Computed values

At the GGA-PBEsol level, Al substituting for Mg (site 4 of 5) in Mg12In3Ga in P4/mmm (1 in 48) shows a ΔE_sub of 0.25 eV.